First-principles data

Sn₂Ge (Fm-3m, #225) was studied in DFT-PBEsol, where its lowest optical phonon at the zone centre (negative if imaginary) equals 90.86 cm⁻¹.